First-principles data

SrMg2Br6 (space group P-31m); r²SCAN+rVV10; Mg quadrupolar coupling constant CQ (absolute value): 0.098 MHz; position of the highest-frequency peak in the magnesium NQR spectrum: 0.030 MHz; electric field gradient Vzz at Br: -13.7 ×10²¹ V/m²; EFG asymmetry parameter η at the Br site: 0.14; Br quadrupolar coupling constant CQ (absolute value): 102 MHz; position of the highest-frequency peak in the bromine NQR spectrum: 51.2 MHz
TaNb3Ni2 (space group Fmm2); DFT-r2SCAN; electric field gradient Vzz at Ta: -11.3 ×10²¹ V/m²; EFG asymmetry parameter η at the Ta site: 0.64; Ta quadrupolar coupling constant CQ (absolute value): 864 MHz; position of the highest-frequency peak in the tantalum NQR spectrum: 177 MHz; electric field gradient Vzz at Ni: 2.32 ×10²¹ V/m²; EFG asymmetry parameter η at the Ni site: 0.05
YMg5Pt6 (space group P2/m); DFT-r2SCAN; shear modulus of elasticity: 55.9 GPa; Young's modulus of elasticity: 147 GPa; Poisson's ratio ν: 0.31; density: 11.6 g/cm³; bulk modulus B: 131 GPa; universal elastic anisotropy (AU): 0.50
Al5N3O3 (space group Pmm2); AM05; computed Eg^dir: 3.471 eV
GeO2 (space group I-42d), at 300 K; DFT-r2SCAN; third-order anharmonic force in classically sampled thermal configurations as a percent of the harmonic force: 15; percent 4-phonon contribution to τ⁻¹ of heat-carrying phonons: 41; tunnelling contribution as a percentage of thermal conductivity: 2
Na3Mg2PaTe6 (space group C2/m); r²SCAN+rVV10; electric field gradient Vzz at Mg: -0.085 ×10²¹ V/m²; EFG asymmetry parameter η at the Mg site: 0.55; Mg quadrupolar coupling constant CQ (absolute value): 0.411 MHz; position of the highest-frequency peak in the magnesium NQR spectrum: 0.117 MHz; electric field gradient Vzz at Pa: -0.58 ×10²¹ V/m²; EFG asymmetry parameter η at the Pa site: 0.80
Y3AgAu2Zn2In (space group Amm2); DFT-r2SCAN; dNN(Ag–Zn): 2.72 Å; dNN(Ag–In): 2.80 Å; dNN(Au–Zn): 2.81 Å; dNN(Y–Ag): 2.95 Å; dNN(Y–Au): 2.95 Å
TiTaCAs (space group P63mc); DFT-r2SCAN; avg. Bader charge (Ti): 1.58 e; avg. Bader charge (Ta): 1.64 e; avg. Bader charge (C): -2.01 e; avg. Bader charge (As): -1.21 e